Simulation summary

Negative charge carriers (e⁻) in W₂Se₃S (P6̄m2, no. 187) was studied in HSE06+SOC, where its largest ratio of power factor to scattering time at 300 K equals 4.2 ×10¹⁰ W/(m K² s), its largest ratio of power factor to scattering time at 600 K equals 8.2 ×10¹⁰ W/(m K² s) and its largest ratio of power factor to scattering time at 900 K equals 12 ×10¹⁰ W/(m K² s).
Holes in Ag2HgSnS4 (I-42m) was studied in r2SCAN+SOC (remark: The undoped crystal's own electrons and holes change the coefficient by 10 μV/K or more up to 10¹⁹ per cm³ at 600 K and up to 10²⁰ at 900 K, and the second set's often at heavier doping and lower temperature too. Those values, of which some even have their sign reversed, hang on the gap, and on giving electrons and holes the same relaxation time. r2SCAN usually makes a gap too narrow. HSE06 gives these bands a gap of 0.96 eV), where its largest ratio of power factor to scattering time at 300 K equals 14 ×10¹⁰ W/(m K² s), its largest ratio of power factor to scattering time at 600 K equals 43 ×10¹⁰ W/(m K² s) and its largest ratio of power factor to scattering time at 900 K equals 65 ×10¹⁰ W/(m K² s).
Hole transport in CaTi₂O₅ (C2, no. 5) was studied in r2SCAN+SOC (remark: The holes are so heavy that they may hop rather than move in bands, which the calculation assumes), where its largest ratio of power factor to scattering time at 300 K equals 6.2 ×10¹⁰ W/(m K² s), its largest ratio of power factor to scattering time at 600 K equals 9.1 ×10¹⁰ W/(m K² s) and its largest ratio of power factor to scattering time at 900 K equals 11 ×10¹⁰ W/(m K² s).
Holes in InGaAlSb3 (Imm2) was studied in r2SCAN+SOC (remark: The undoped crystal's own electrons and holes change the coefficient by 10 μV/K or more up to 10¹⁸ per cm³ at 600 K and up to 10¹⁹ at 900 K, and the second set's often at heavier doping and lower temperature too. Those values, of which some even have their sign reversed, hang on the gap, and on giving electrons and holes the same relaxation time. r2SCAN usually makes a gap too narrow. HSE06 gives these bands a gap of 0.72 eV), where its peak thermoelectric power factor per relaxation time at 600 K for a thermopower magnitude of 100 μV/K or more equals 14 ×10¹⁰ W/(m K² s).